DFT results

indium bismuthide (P4/nmm) / MACE-MPA-0 (machine-learned potential) / unit-cell volume 127.1 Å³ / number of atoms in the cell 4
Zn2InGa (Cmcm) / r²SCAN / unit cell volume 295.8 Å³ / number of formula units Z 4
YCu2Sn (Fm-3m) / r²SCAN / unit cell volume (Z = 4) 286.1 Å³
Be₂La₂GeAs (P6₃mc) / r²SCAN / cell volume V (12 atoms) 246.1 Å³ / volume per atom 20.51 Å³
Mo₂AlCuS₈ (P2) / PET-MAD-S 1.6 (machine-learned potential) / unit cell volume 219.6 Å³ / number of formula units Z 1 / volume per atom 18.30 Å³
VNbO₅ (P2/m) / MACE-MPA-0 (machine-learned potential) (remark: doubtful: it relaxed to a cell whose proportions differ from the given one's by over 8%) / cell volume 241.5 Å³ / number of formula units Z 2
La3CuPbS7 (P63) / SevenNet-0 (machine-learned potential) / volume of the unit cell (24 atoms) 584.8 Å³ / volume per atom 24.36 Å³
CrV₃Ta₂ (R3̄m) / r²SCAN / conventional cell volume (hexagonal axes, Z = 3) 262.9 Å³ / volume per atom 14.60 Å³
copper indium diselenide (R3̄m) / PET-OMAD-S (machine-learned potential) / cell volume V (hexagonal axes, 12 atoms) 311.8 Å³ / volume per atom 25.99 Å³
D03-ordered triiron aluminide / GGA-PBEsol / unit cell volume (Z = 4) 181.5 Å³ / volume per atom 11.34 Å³
GaCdSbSe (R3m) / r2SCAN+rVV10 / cell volume (hexagonal axes) 341.0 Å³ / number of atoms in the cell 12
Na4NiO3 (C2/m) / r2SCAN+U / volume of the unit cell 424.0 Å³ / number of formula units Z 4
NbV₃N₄ (P4/mmm) / PET-OMat-S (machine-learned potential) / unit cell volume (8 atoms) 75.96 Å³
Bi₄Pb₃Te₆ (R3̄m) / r2SCAN+rVV10 / volume of the conventional unit cell (hexagonal axes) 1351 Å³ / number of formula units Z 3 / volume per atom 34.63 Å³
InNi₂AuSb (P3m1) / DFT-LDA / volume of the conventional unit cell (5 atoms) 81.03 Å³ / volume per atom 16.21 Å³
PbSi₄Ge₅ (I4̄m2) / GGA-PBE / unit cell volume 477.4 Å³ / number of formula units Z 2
InScO₃ (R3̄) / r²SCAN / cell volume (hexagonal axes, Z = 6) 366.3 Å³ / volume per atom 12.21 Å³
Ge₃Si₇ (Imm2) / PET-OMAD-S (machine-learned potential) / volume of the unit cell (20 atoms) 414.3 Å³
Ag₂GeS₃ (Imm2) / r²SCAN / unit cell volume 266.3 Å³ / number of formula units Z 2
Ti2Au5As2 (P21/m) / r2SCAN+rVV10 / unit cell volume (72 atoms) 1261 Å³
InAlSe2 (R3m) / DFT-LDA / cell volume (hexagonal axes) 261.7 Å³ / number of atoms in the cell 12
Ni₃CoB₂ (C2) / MACE-MPA-0 (machine-learned potential) / cell volume (24 atoms) 210.6 Å³
D024 Pd₃Ti / r²SCAN / unit-cell volume 236.2 Å³ / number of atoms in the cell 16 / volume per atom 14.76 Å³
Al₂PdMn (P4/mmm) / PET-OMat-S (machine-learned potential) / volume of the conventional unit cell (4 atoms) 55.47 Å³